Computed values

Compound & Symmetry & Method & Remark & Net moment per formula unit [μB] \\
\hline
PtCrO$_{4}$ & No. 109 & HSE06 & the magnetic order is undecided & 2.00 \\